Computed values

HSE06 + SOC predicts that an InAs/In$_{0.25}$Al$_{0.75}$As$_{0.375}$Sb$_{0.625}$ heterostructure, strained to InAs (001) has a conduction band offset E$_{c}$(In$_{0.25}$Al$_{0.75}$As$_{0.375}$Sb$_{0.625}$) − E$_{c}$(InAs) of 1.28 eV, a valence band offset E$_{v}$(InAs) − E$_{v}$(In$_{0.25}$Al$_{0.75}$As$_{0.375}$Sb$_{0.625}$) of -0.140 eV, a calculated band gap of InAs of 0.300 eV and a calculated band gap of In$_{0.25}$Al$_{0.75}$As$_{0.375}$Sb$_{0.625}$ of 1.44 eV. hybrid DFT (HSE06) gives N at the O position in wurtzite BeO [P6$_{3}$mc] a (0/−) defect level above the top of the valence band of 2.71 eV and a (0/−) defect level below the bottom of the conduction band of 6.87 eV. hybrid DFT (HSE06) gives the H–B complex ($\mathrm{H_{i}}$–$\mathrm{B_{Si}}$) in sinoite (Si$_{2}$N$_{2}$O) a total magnetic moment in charge state +1 of 1 μ_B and a total magnetic moment in charge state 0 of 0 μ_B. DFT (r2SCAN) gives Ba$_{2}$Zr$_{7}$O$_{16}$ [R-3] an average on-site harmonic force constant for barium of 147 N/m, an average on-site harmonic force constant for zirconium of 327 N/m and an average on-site harmonic force constant for oxygen of 190 N/m. r2SCAN+U gives LiMnPO4 [Cmcm] a formation energy relative to the convex hull of 17 meV per atom and a density ρ of 3.57 g/cc. As measured, LiMnPO4 (lithiophilite, Pnma) has a density of 3.5 g/cm³. r2SCAN+rVV10 predicts that C16H20O [P21] has a ΔH$_{f}$ of -0.09 eV per atom. r2SCAN+rVV10 and r2SCAN gives K$_{2}$NaInP$_{2}$ [Ibam] an electron Fröhlich coupling constant of 0.790, a polaron binding energy for electrons of 23 meV, an electron effective mass including polaronic renormalisation of 0.22 m₀, a Fröhlich α (holes) of 2.47, a binding energy E$_{pol}$ of a hole polaron of 73 meV and an effective LO phonon energy ħω_LO of 29 meV. hybrid DFT (HSE06) gives CaGaAsO [P63mc] (+1.5% shear strain between [0001] and [1-100]) (remark: doubtful) an effective mass of electrons of 0.28 m₀. r2SCAN with HSE06 band edges gives O vacancy in La4Zr3O12 [P1] (site 1a at 0.66 0.49 0.18, in the growth that favours it most) a defect formation energy E^f for a mid-gap Fermi level of -2.36 eV. r2SCAN+rVV10 gives Sr$_{2}$PdO$_{3}$(001) (Immm) on Ca$_{3}$BN$_{3}$(100) (P4/mmm) an interfacial work of separation of 0.988 J/m2 and a shortest distance across the interface of 2.24 Å. DFT (r2SCAN) predicts that Sr$_{5}$CaAu$_{6}$ [Immm] has a hyperbolic window width of 0.00 eV and an interband ε$_{2}$ averaged over 800–2500 nm of 5.4. r2SCAN+rVV10 gives Zn-Zr-Ga-Sn-O glass (cation ratio Zn:Zr:Ga:Sn = 49:28:16:7) (remark: a learned potential made the glass) an average BEC of Ga of 3.02 e, an average BEC of O of -2.25 e, an average BEC of Sn of 3.95 e, an average BEC of Zn of 2.17 e and an average BEC of Zr of 4.96 e. DFT (r2SCAN) predicts that Gd2ReO5 [P4/n] has a VB1–VB2 splitting in the spin channel of the VBM of 0.00 eV. DFT (r2SCAN) predicts that Sc$_{6}$Fe$_{5}$Al$_{7}$ [P6$_{3}$/mcm] has a partial DOS of Sc 3d states at E$_{F}$ per eV and Sc atom of 0.76, a partial DOS of Fe 3d states at E$_{F}$ per eV and Fe atom of 0.68 and a partial DOS of Al 3p states at E$_{F}$ per eV and Al atom of 0.28. r2SCAN+U gives Zn$_{2}$CrSbO$_{6}$ [P2$_{1}$/m] a T$_{C}$ of 7.0 K, a magnetic ordering temperature in the mean-field approximation of 23 K, a Curie-Weiss temperature θ$_{CW}$ of 23 K and a width of the magnon spectrum of 7.7 meV. r2SCAN, at 300 K with vibrations gives FeAlN$_{2}$ [P-4m2] a phonon-corrected volume V at 300 K from the r2SCAN meta-GGA of 10.83 A^3/atom. DFT (r2SCAN) gives RhGaSn [F-43m] a bulk modulus B of 118 GPa. DFT (r2SCAN) predicts that KGaH2 [Cmcm] has a frequency of the highest polar LO mode of 1653 cm^-1. DFT (r2SCAN) gives a neutral O vacancy in Pb3InRu4O14 [C2] (O-rich) an E$_{f}$ of 1.31 eV. DFT (r2SCAN) gives Dy$_{4}$Ir$_{7}$Ge$_{6}$ [Im-3m] a shear modulus of 106 GPa, a Young's modulus of elasticity of 264 GPa, a ν of 0.25, a density ρ of 13.9 g/cc, a hydrostatic bulk modulus of 174 GPa and a universal elastic anisotropy index of 0.04. r2SCAN+U predicts that BaCr$_{2}$O$_{4}$ [Pmmn] (temp. 300 K) has a median speed of heat-carrying phonons along the highest-κ direction of 3.3 km s⁻¹ and a median phonon lifetime (heat-carrying modes, κ$_{max}$ direction) of 5.4 ps. DFT (r2SCAN) predicts that TiRh$_{2}$ [Pnma] has a bulk modulus B of 231 GPa. DFT (r2SCAN) predicts that Mg$_{2}$In$_{2}$Sn$_{3}$ [Cmmm] has an interband contribution to ε$_{2}$ at 3 eV of 7.1 and an interband contribution to ε$_{2}$ at 5 eV of 1.7. r2SCAN + SOC predicts that holes in CaIn2As2 [R-3m] (remark: The undoped crystal's own electrons and holes change the coefficient by 10 μV/K or more up to 10¹⁸ per cm³ at 600 K and up to 10¹⁹ at 900 K, and the second set's often at heavier doping and lower temperature too. Those values hang on the gap, and on giving electrons and holes the same relaxation time. r2SCAN usually makes a gap too narrow. HSE06 gives these bands a gap of 0.44 eV) has a thermoelectric power at 900 K and a carrier density of 1e+18 cm⁻³ of 53 uV/K, a thermoelectric power at 900 K and a carrier density of 1e+19 cm⁻³ of 237 uV/K and a thermoelectric power at 900 K and a carrier density of 1e+20 cm⁻³ of 114 uV/K.